Rb3Y2HfS6 (C2/m) by r²SCAN+rVV10 → ε′(633 nm) 4.8, imaginary dielectric function ε2(633 nm) 1.1
monoclinic Ba2LaCu5S6 (C2/m), 300 K by r2SCAN → lattice contribution to the thermal conductivity along a within one grain of size 100 nm 0.70 W/(m·K), intragrain lattice thermal conductivity along b for a grain size of 100 nm 1.3 W/(m·K), intragrain lattice thermal conductivity along c for a grain size of 100 nm 0.77 W/(m·K)
tetragonal VCrFe4Pt18 (I4/mmm) by PBEsol (remark: not the ground state) → electronic DOS in a window of about ±0.4 eV centered on the Fermi energy 1.114 states/eV per atom, spin polarization near EF -13.64 %, max. atomic spin moment ms 3.338 Bohr magnetons
monoclinic Ba8IrZn2 (C2/m) by r²SCAN+rVV10 → stiffness matrix element C44 1.5 GPa, stiffness matrix element C55 6.5 GPa, stiffness matrix element C66 4.8 GPa, stiffness matrix element C15 3.6 GPa, stiffness matrix element C25 0.6 GPa, stiffness matrix element C35 -3.4 GPa
Rb2PtCl2F4 (I4/mmm) by HSE06 → calculated band gap 3.49 eV
tetragonal MnTiO4 (I-4m2) by r²SCAN+U shifted to the HSE06 gap → calculated absorption onset relative to the band gap 0.21 eV, direct absorption onset at α = 10 μm⁻¹ 2.17 eV, direct optical absorption coefficient α at λ = 589 nm 9.9 per μm, η_max of an ideal 0.5 μm thick solar cell (direct transitions only) 22.5 %
Hf4C3N (R-3m) by r2SCAN → bulk elastic modulus 252 GPa
monoclinic CoRuP2 (P21/m) by r2SCAN → formation energy from the elements -0.56 eV/atom
hexagonal Ti3ZrBi2P2 (P-6m2), at 2.5 GPa by r²SCAN+SOC → electronic DOS in a window of about ±0.4 eV centered on the Fermi energy 0.485 states/eV per atom
sulvanite-type copper tantalum selenide by r2SCAN (remark: signs depend on the cell's orientation) → d14 -5.5 pC/N
triclinic Yb2CdO2(SO4) (P-1) by r2SCAN → 5d orbital population per Yb atom (occupied states) 1.1, Yb 5d-band center vs. EF (occupied states) -5.36 eV, 4f orbital population per Yb atom (occupied states) 13.5, Yb 4f-band center vs. EF (occupied states) -1.04 eV, 4d orbital population per Cd atom (occupied states) 9.9, Cd 4d-band center vs. EF (occupied states) -8.88 eV
triclinic Na6Be8O11 (P-1) by r2SCAN → bulk elastic modulus 75 GPa